| Compound | Symmetry | Theory | Remark | Theoretical excess of the optical onset over the energy gap [eV] | Lowest photon energy with direct absorption coefficient α_dir ≥ 10 μm⁻¹ [eV] | α at 589 nm (direct transitions only) [per μm] | Limiting efficiency of a 0.5-micrometre-thick solar cell based on the direct absorption spectrum [%] |
|---|---|---|---|---|---|---|---|
| cadmium aluminum boride CdAl2B28 | P1 | r2SCAN shifted to the HSE06 gap | - | 0.48 | 2.95 | 3.1 | 20.8 |
| rubidium rhodium oxide Rb4RhO4 | I4/m | r2SCAN shifted to the HSE06 gap | - | 0.04 | 3.15 | 0.00 | 4.0 |
| silver copper zirconium sulfide AgCuZrS3 | Cmcm | r2SCAN shifted to the HSE06 gap | - | 0.05 | 2.42 | 4.9 | 31.3 |
| thallium erbium bismuth selenide Tl3ErBi2Se6 | C2/m | r2SCAN+rVV10 shifted to the HSE06 gap | 4f levels left out | 0.68 | 2.23 | 7.4 | 14.6 |
| thallium cadmium iron fluoride Tl3CdFe2F9 | C2 | r2SCAN+U shifted to the HSE06 gap | - | 2.28 | 5.14 | 0.00 | 0.5 |
| Rb10O3Br4 | I4/mmm | r2SCAN+rVV10 shifted to the HSE06 gap | - | 0.17 | 5.66 | 1.7 | 21.8 |
| sodium calcium arsenide NaCaAs | Pnma | r2SCAN shifted to the HSE06 gap | - | 0.07 | 2.42 | 2.1 | 23.8 |
| lithium iron tungsten oxide Li2FeWO6 | P1 | r2SCAN+U shifted to the HSE06 gap | - | 0.15 | 1.84 | 14 | 27.8 |